{"formula": "MoO3", "sg": "P21/c, #14", "xc": "HSE06 hybrid DFT", "unit-cell volume (16 atoms) [Å³]": 205.3, "volume per atom [Å³]": 12.83}
{"formula": "InAl2B2Sb4As", "sg": "Imm2, #44", "xc": "GGA-PBEsol", "unit-cell volume [Å³]": 479.1, "number of formula units Z": 2}
{"formula": "BiTaO4", "sg": "I41/a", "xc": "r2SCAN meta-GGA", "unit-cell volume [Å³]": 320.9, "number of formula units Z": 4, "volume per atom [Å³]": 13.37}
{"formula": "CsCl3", "sg": "Pnma, #62", "xc": "HSE06 hybrid DFT", "unit-cell volume (16 atoms) [Å³]": 585.6}
{"formula": "ordered GaP0.8As0.2", "sg": "I-4m2, #119", "xc": "DFT-LDA", "unit-cell volume [Å³]": 403.7, "number of atoms in the cell": 20}
{"formula": "GeZr4O10", "sg": "I4/mmm", "xc": "PET-OMAD-S (machine-learned potential)", "unit-cell volume (Z = 2) [Å³]": 315.7}
{"formula": "AgPaVS4", "sg": "Imma, #74", "xc": "r2SCAN meta-GGA", "unit-cell volume [Å³]": 609.3, "number of atoms in the cell": 28}
{"formula": "BaPb5Sr2Ta4O18", "sg": "P-6", "xc": "r2SCAN meta-GGA", "unit-cell volume (30 atoms) [Å³]": 482.7, "volume per atom [Å³]": 16.09}
{"formula": "ordered Sn0.625Si0.375", "sg": "P3m1, #156", "xc": "GFN1-xTB (tight binding)", "unit-cell volume [Å³]": 233.3, "number of atoms in the cell": 8, "volume per atom [Å³]": 29.16}
{"formula": "CuHgGaTe3", "sg": "Cm, #8", "xc": "vdW-DF-cx", "unit-cell volume (Z = 2) [Å³]": 363.5}
{"formula": "ReMoB2", "sg": "Amm2, #38", "xc": "r2SCAN+rVV10", "unit-cell volume (Z = 2) [Å³]": 80.57}
{"formula": "ordered Ga1.5Al0.5NP", "sg": "P1, #1", "xc": "MACE-MPA-0 (machine-learned potential)", "unit-cell volume [Å³]": 125.7, "number of atoms in the cell": 8}
{"formula": "NaCl-type InTe", "xc": "PET-MAD-S 1.6 (machine-learned potential)", "unit-cell volume (8 atoms) [Å³]": 242.6}
{"formula": "cubic RuTe2", "xc": "PET-OMAD-S (machine-learned potential)", "unit-cell volume [Å³]": 261.7, "number of formula units Z": 4, "volume per atom [Å³]": 21.81}
{"formula": "UNiGa5", "sg": "P4/mmm, #123", "xc": "r2SCAN meta-GGA", "unit-cell volume [Å³]": 120.9, "number of atoms in the cell": 7}
{"formula": "BaMgAu2Al2", "sg": "P-3m1, #164", "xc": "r2SCAN-L", "unit-cell volume (6 atoms) [Å³]": 139.0}